DFT results

Q: What does r2SCAN + SOC give for Ag2HgSnTe2S2 [C2] (remark: The undoped crystal's own electrons and holes change the coefficient by 10 μV/K or more up to 10¹⁸ per cm³ at 300 K, up to 10¹⁹ at 600 K and up to 10²⁰ at 900 K, and the second set's often at heavier doping and lower temperature too. Those values, of which some even have their sign reversed, hang on the gap, and on giving electrons and holes the same relaxation time. r2SCAN usually makes a gap too narrow. HSE06 gives these bands a gap of 0.58 eV)?
A: The undoped electrical conductivity over relaxation time along the best-conducting direction at 300 K is 0.048 ×10¹⁸ per Ω m s, the undoped electrical conductivity over relaxation time along the best-conducting direction at 600 K is 0.63 ×10¹⁸ per Ω m s, the undoped electrical conductivity over relaxation time along the best-conducting direction at 900 K is 1.9 ×10¹⁸ per Ω m s, the undoped σ/τ along the second-best conducting axis at 300 K is 0.033 ×10¹⁸ per Ω m s, the undoped σ/τ along the second-best conducting axis at 600 K is 0.50 ×10¹⁸ per Ω m s and the undoped σ/τ along the second-best conducting axis at 900 K is 1.5 ×10¹⁸ per Ω m s.

Task: estimate the HSE06 + SOC result for AgCuO2 [C2/m].
Answer: 600 K conductivity-to-relaxation-time ratio (undoped) 0.0088 ×10¹⁸ per Ω m s and 900 K conductivity-to-relaxation-time ratio (undoped) 0.22 ×10¹⁸ per Ω m s

Task: estimate the HSE06 + SOC result for guanajuatite (bismuth(III) selenide).
Answer: 600 K conductivity-to-relaxation-time ratio (undoped) 0.00071 ×10¹⁸ per Ω m s and 900 K conductivity-to-relaxation-time ratio (undoped) 0.027 ×10¹⁸ per Ω m s

Task: estimate the r2SCAN + SOC result for zirconium diphosphide [Pnma, #62] (remark: The undoped crystal's own electrons and holes change the coefficient by 10 μV/K or more up to 10²¹ per cm³ at 300 K, up to 10²¹ at 600 K and up to 10²¹ at 900 K, and the second set's often at heavier doping and lower temperature too. Those values, of which some even have their sign reversed, hang on the overlap, and on giving electrons and holes the same relaxation time. r2SCAN can close a real gap. HSE06 gives these bands no gap).
Answer: undoped electrical conductivity over relaxation time along the c axis at 600 K 49 ×10¹⁸ per Ω m s and undoped electrical conductivity over relaxation time along the c axis at 900 K 51 ×10¹⁸ per Ω m s